Calculations on TaMo3 [Immm] with DFT-PBEsol yield a unit cell volume (Z = 2) of 126.8 Å³ and a volume per atom of 15.85 Å³.

With DFT-r2SCAN, we obtain for Li4 Pb1 Pd2 Si1 [#115] a unit cell volume of 118.8 Å³, a number of atoms in the cell of 8 and a volume per atom of 14.85 Å³.